PBEsol run on SnNi₆Sr₂ [C2/m, #12], +1% uniaxial strain along [100] finished: electronic density of states near the Fermi level (within about 0.2 eV) = 0.884 states/eV per atom, strain energy E_s = 0.400 meV/atom, uniaxial stress σ (positive in tension) = 0.662 GPa